Computed values

1. ordered Ge0.25Si0.75O2 (space group P-4, tetragonal): rigid-ion Morse (force field) (remark: doubtful) unit cell volume (12 atoms) 215.1 Å³
2. SrHfAs2O8 (space group P-3m1, trigonal): PET-OMat-S (machine-learned potential) unit cell volume (12 atoms) 188.9 Å³
3. Co4NiPd3Si4 (space group I-42m, tetragonal): r2SCAN meta-GGA (remark: doubtful) unit cell volume (24 atoms) 319.0 Å³
4. Y4AuZn (space group P4/mmm): r2SCAN meta-GGA cell volume V 161.3 Å³, number of formula units Z 1
5. GaNbTe3 (space group Cmc21): r2SCAN+rVV10 unit cell volume 2254 Å³, number of formula units Z 16
6. Ta3Ir13 (space group P4/mmm, tetragonal): DFT (PBE) volume of the conventional unit cell (16 atoms) 239.5 Å³
7. HfTiMoNi (space group P4mm, tetragonal): r2SCAN meta-GGA volume of the unit cell (4 atoms) 63.24 Å³
8. Nb5Ge (space group Cmmm, orthorhombic): SevenNet-l3i5 (machine-learned potential) (remark: doubtful: it relaxed to a cell whose proportions differ from the given one's by over 8%) cell volume V (Z = 2) 214.3 Å³, volume per atom 17.86 Å³
9. YSc2In2N5 (space group I4/mmm, tetragonal): SevenNet-0 (machine-learned potential) conventional cell volume 256.3 Å³, number of atoms in the cell 20
10. AgAl7 (space group Cmmm, orthorhombic): EAM (force field) conventional cell volume 266.5 Å³, number of atoms in the cell 16
11. ordered Ba0.25Ca0.75S (space group Pm-3m, cubic): DFT (PBE) cell volume V (8 atoms) 210.6 Å³
12. Tl2MnF6 (space group F-43m, cubic): HSE06 hybrid DFT volume of the unit cell (Z = 4) 629.6 Å³